Computed values

K3Sc3CrTe8 (R-3m) by r2SCAN+rVV10 -> ΔE_hull 46 meV atom⁻¹, crystal binding energy relative to isolated atoms 3.83 eV per atom, DOS at the Fermi level 0.15 per eV per atom, bare Sommerfeld coefficient 5.5 mJ/(mol K²), calculated density 4.48 g/cc, formation enthalpy with spin-orbit coupling -1.216 eV per atom
WTa14Zr (Cmmm) by DFT-r2SCAN -> ΔE_hull 54 meV atom⁻¹, crystal binding energy relative to isolated atoms 7.78 eV per atom, DOS at the Fermi level 1.26 per eV per atom, bare Sommerfeld coefficient 47.7 mJ/(mol K²), calculated density 16.08 g/cc, formation enthalpy with spin-orbit coupling 0.031 eV per atom